| Crystal | Space group | Theory | Reuss bulk modulus at 300 K from dispersion-corrected r2SCAN [GPa] |
|---|---|---|---|
| CuGeAsTe | R3m, no. 160 | r2SCAN+rVV10, Reuss's bound at 300 K | 63.2 |